DFT results

Crystal; Symmetry; Method; Remark; Magnetic moment [μB/formula unit]
hexagonal CsTlTe; P6_3mc, no. 186; GGA-PBE; -; 0.00
monoclinic Nb2VS6; Cm, no. 8; GGA-PBEsol; another spin order may be lower; 1.89
tetragonal La2VAgN; P4/mmm, no. 123; r2SCAN meta-GGA; -; 2.36
tetragonal Co2GaGe; P4/mmm, no. 123; r2SCAN meta-GGA; -; 1.45
hexagonal YAuSn; P6_3mc, no. 186; r2SCAN+rVV10; -; 0.00
magnesite (MgCO3); R-3c; r2SCAN meta-GGA; -; 0.00
NpPd2Ge2; I4/mmm; DFT-LDA; other calculations of this phase find no net moment; 3.82
hexagonal NbSb; P6_3/mmc, no. 194; r2SCAN+rVV10; -; 0.00
tetragonal beryllium diphosphide (BeP2); I4_1/amd, no. 141; GGA-PBE; -; 0.00
rhombohedral LiCa3Mg; R-3m, no. 166; r2SCAN+rVV10; -; 0.00
orthorhombic Fe7Co5NiPt; Amm2, no. 38; GGA-PBEsol; another spin order may be lower; 29.62
Cu6Zn6Al; I4/mmm; r2SCAN meta-GGA; -; 0.00
monoclinic Mn2IrCo; C2/m, no. 12; GGA-PBEsol; "not the ground state; doubtful"; 0.91
cubic MgGa3; Pm-3m, no. 221; r2SCAN meta-GGA; -; 0.00
hexagonal BaCuBi; P6_3/mmc, no. 194; r2SCAN+rVV10; -; 0.00
Zr4C3O; Pm-3m; r2SCAN meta-GGA; -; 0.00